DFT results

PBEsol+DMFT at 600 K with a fixed double counting, paramagnetic predicts that cobalt pentlandite (Co9S8) has a paramagnet's gap by DMFT of 0.0 eV, a mass enhancement by DMFT of 1.4, an electronic heat capacity coefficient γ by DMFT, per formula unit of 18.0 mJ/(mol K²), a largest instantaneous local moment along one axis by DMFT of 1.45 μB and a paramagnet's largest lasting local moment along one axis by DMFT of 0.1 μB. Experimentally, it has a band gap of 0 eV (metallic, no gap).
PBEsol+DMFT at 600 K with a fixed double counting, paramagnetic predicts that intermetallic Ta3Mn8Al5 in I4/mmm, No. 139 (double counting: fixed, kelvin: 600) has a paramagnet's gap by DMFT of 0.0 eV, a mass enhancement by DMFT of 3.3, an electronic heat capacity coefficient γ by DMFT, per formula unit of 253.3 mJ/(mol K²), a paramagnet's largest lasting local moment along one axis by DMFT of 1.7 μB and a largest instantaneous local moment along one axis by DMFT of 2.51 μB.
PBEsol+DMFT at 600 K with J = 0.2 eV and a fixed double counting, paramagnetic gives the mercury palladium vanadium sulfide Hg2Pd3VS6 in P-3m1, No. 164 (j: 0.2, double counting: fixed, kelvin: 600) a paramagnet's gap by DMFT of 0.0 eV, a mass enhancement by DMFT of 1.9, an electronic heat capacity coefficient γ by DMFT, per formula unit of 41.6 mJ/(mol K²), a paramagnet's largest lasting local moment along one axis by DMFT of 1.0 μB and a largest instantaneous local moment along one axis by DMFT of 1.80 μB.
PBEsol+DMFT at 600 K with a fixed double counting, paramagnetic predicts that the iron niobium iodide FeNbI6 in P-31m, No. 162 (double counting: fixed, kelvin: 600) has a paramagnet's gap by DMFT of 0.0 eV, a paramagnet's largest lasting local moment along one axis by DMFT of 3.3 μB and a largest instantaneous local moment along one axis by DMFT of 3.40 μB.
PBEsol+DMFT at 600 K, paramagnetic predicts that the strontium titanium vanadium oxide Sr2TiVO6 in Fm-3m, No. 225 (double counting: following, kelvin: 600) has a paramagnet's gap by DMFT of 0.0 eV, a paramagnet's largest lasting local moment along one axis by DMFT of 0.9 μB and a largest instantaneous local moment along one axis by DMFT of 1.55 μB.
PBEsol+DMFT at 600 K, paramagnetic predicts that FeF4 in P42/mnm (double counting: following, kelvin: 600) has a paramagnet's gap by DMFT of 0.5 eV, a paramagnet's largest lasting local moment along one axis by DMFT of 3.9 μB and a largest instantaneous local moment along one axis by DMFT of 4.00 μB.
PBEsol+DMFT at 600 K with a fixed double counting, paramagnetic gives the niobium manganese carbide Nb3Mn3C in I4_1md, No. 109 (double counting: fixed, kelvin: 600) a paramagnet's gap by DMFT of 0.0 eV, a lasting local moment by DMFT of 2.1 μB and an instantaneous local moment by DMFT of 2.83 μB.
PBEsol+DMFT at 600 K, paramagnetic gives the sodium manganese niobium oxide NaMn3Nb4O12 in Im-3, No. 204 (double counting: following, kelvin: 600) a paramagnet's gap by DMFT of 0.0 eV, a paramagnet's largest lasting local moment along one axis by DMFT of 4.8 μB and a largest instantaneous local moment along one axis by DMFT of 4.83 μB.
PBEsol+DMFT at 600 K with a fixed double counting, paramagnetic gives intermetallic YCo5 in Cmmm, No. 65 (double counting: fixed, kelvin: 600) a paramagnet's gap by DMFT of 0.0 eV, a mass enhancement by DMFT of 2.2, an electronic heat capacity coefficient γ by DMFT, per formula unit of 87.5 mJ/(mol K²), a paramagnet's largest lasting local moment along one axis by DMFT of 0.8 μB and a largest instantaneous local moment along one axis by DMFT of 1.60 μB.
PBEsol+DMFT at 600 K with a fixed double counting, paramagnetic gives VSeS in P3m1, No. 156 (double counting: fixed, kelvin: 600) a paramagnet's gap by DMFT of 0.0 eV, a mass enhancement by DMFT of 1.6, an electronic heat capacity coefficient γ by DMFT, per formula unit of 14.3 mJ/(mol K²), a paramagnet's largest lasting local moment along one axis by DMFT of 0.6 μB and a largest instantaneous local moment along one axis by DMFT of 1.91 μB.
PBEsol+DMFT at 600 K with a fixed double counting, paramagnetic predicts that Ti4O5 in I4/m (double counting: fixed, kelvin: 600) has a paramagnet's gap by DMFT of 0.0 eV, a mass enhancement by DMFT of 1.4, an electronic heat capacity coefficient γ by DMFT, per formula unit of 12.3 mJ/(mol K²), a paramagnet's largest lasting local moment along one axis by DMFT of 0.2 μB and a largest instantaneous local moment along one axis by DMFT of 1.46 μB.
PBEsol+DMFT at 600 K with a fixed double counting, paramagnetic gives Co3Ni2Rh in P-62m (double counting: fixed, kelvin: 600) a paramagnet's gap by DMFT of 0.0 eV, a mass enhancement by DMFT of 2.2, an electronic heat capacity coefficient γ by DMFT, per formula unit of 114.5 mJ/(mol K²), a paramagnet's largest lasting local moment along one axis by DMFT of 1.0 μB and a largest instantaneous local moment along one axis by DMFT of 1.69 μB.
PBEsol+DMFT at 600 K, paramagnetic predicts that the strontium nickel oxide SrNi3O6 in C2/m, No. 12 (double counting: following, kelvin: 600) has a paramagnet's gap by DMFT of 0.9 eV, a paramagnet's largest lasting local moment along one axis by DMFT of 1.8 μB and a largest instantaneous local moment along one axis by DMFT of 1.84 μB.
PBEsol+DMFT at 600 K with a fixed double counting, paramagnetic gives the manganese cobalt hydride MnCo2H3 in Cmmm, No. 65 (double counting: fixed, kelvin: 600) a paramagnet's gap by DMFT of 0.0 eV, a paramagnet's largest lasting local moment along one axis by DMFT of 3.0 μB and a largest instantaneous local moment along one axis by DMFT of 3.27 μB.
PBEsol+DMFT at 600 K with a fixed double counting, paramagnetic gives intermetallic VCrRh6 in P-6m2, No. 187 (double counting: fixed, kelvin: 600) a paramagnet's gap by DMFT of 0.0 eV, a mass enhancement by DMFT of 1.4, an electronic heat capacity coefficient γ by DMFT, per formula unit of 20.9 mJ/(mol K²), a lasting local moment by DMFT of 0.9 μB and an instantaneous local moment by DMFT of 2.41 μB.
PBEsol+DMFT at 600 K with a fixed double counting, paramagnetic predicts that SrLaNi4Pt6 in P6/mmm (double counting: fixed, kelvin: 600) has a paramagnet's gap by DMFT of 0.0 eV, a mass enhancement by DMFT of 1.4, an electronic heat capacity coefficient γ by DMFT, per formula unit of 34.4 mJ/(mol K²), a paramagnet's largest lasting local moment along one axis by DMFT of 0.2 μB and a largest instantaneous local moment along one axis by DMFT of 1.04 μB.